Simulation summary

Crystal	Space group	Theory	Result
CsRbSiTeS2	C2/m, No. 12	r²SCAN+rVV10	unit cell volume (24 atoms) 823.9 Å³; volume per atom 34.33 Å³
SrNi3P3	Pm-3n, No. 223	r²SCAN	unit cell volume (Z = 2) 234.9 Å³
Y2PtAuGa4Al8	I4/mmm, No. 139	SevenNet-l3i5 (machine-learned potential)	unit cell volume 604.7 Å³; number of atoms in the cell 32
NaPCO	R3m, No. 160	SevenNet-l3i5 (machine-learned potential)	unit cell volume (hexagonal axes) 266.8 Å³; number of formula units Z 3; volume per atom 22.24 Å³
Sn3C2Ge	P3m1, No. 156	rev-vdW-DF2	unit cell volume (12 atoms) 240.8 Å³; volume per atom 20.07 Å³
Ba12In3O4	Im-3, No. 204	r²SCAN+rVV10	unit cell volume 1317 Å³; number of atoms in the cell 38; volume per atom 34.66 Å³
N2IBrCl2	P-1, No. 2	PET-OMat-S+D3(BJ) (machine-learned potential)	unit cell volume 358.9 Å³; number of atoms in the cell 12; volume per atom 29.91 Å³
Mo4IrPt3	Amm2, No. 38	HSE06	unit cell volume (16 atoms) 236.5 Å³